First-principles data

Compound	Space group	Case	Functional	Result
CoAl5	P-3m1	(10-10) surface, 12.1 Å film	PBEsol+DMFT	electronic heat capacity coefficient 12.276 mJ/(mol K²)
Be1 Mg1 Se2	P-4m2	-	PET-OMAD-S (machine-learned potential)	orientation-averaged linear thermal expansion coefficient αL(300 K) 7.657 ×10⁻⁶ K⁻¹; macroscopic Grüneisen parameter at 300 K 0.785; molar heat capacity at constant pressure and 300 K 87.36 J/(mol K); S_298.15 110.72 J/(mol K)
Ag1 O2 Y1	P63/mmc	-	r²SCAN, quasi-harmonic to first order, at constant pressure, with the electrons' part, if any	Cp(300 K) from r2SCAN 83.6 J/(mol K)
Co1 In1 La5	P4/mmm	-	DFT (r2SCAN)	energy above hull (E_hull) 64 meV per atom; atomization energy per atom 4.02 eV per atom; DOS(EF) 1.18 per eV per atom; Sommerfeld constant without mass enhancement 19.46 mJ/(mol K²); D_calc 6.77 g/cm³
Ge3 Ni1 S4	Pmmm	-	PBEsol+DMFT	electronic heat capacity coefficient 18.576 mJ/(mol K²)
barium aluminum tantalate (Ba2AlTaO6)	Fm-3m	-	PET-OMAD-S (machine-learned potential)	orientation-averaged linear thermal expansion coefficient αL(300 K) 8.990 ×10⁻⁶ K⁻¹; macroscopic Grüneisen parameter at 300 K 1.722; molar heat capacity at constant pressure and 300 K 202.3 J/(mol K); S_298.15 207.8 J/(mol K)
Ge4 La2 Pt1 Rh3	P-4m2	-	DFT (r2SCAN)	energy above hull (E_hull) 52 meV per atom; atomization energy per atom 5.48 eV per atom; DOS(EF) 0.54 per eV per atom; Sommerfeld constant without mass enhancement 12.7 mJ/(mol K²); D_calc 9.49 g/cm³; formation energy with SOC -0.942 eV per atom
Be1 In2 S4	I-42m	-	DFT (r2SCAN)	vibrational entropy at 50 K 23.1 J/(mol K); vibrational entropy at 100 K 65.1 J/(mol K); vibrational entropy at 200 K 138.6 J/(mol K); vibrational entropy at 298 K 195.3 J/(mol K); vibrational entropy at 600 K 307.3 J/(mol K); vibrational entropy at 1000 K 394.8 J/(mol K)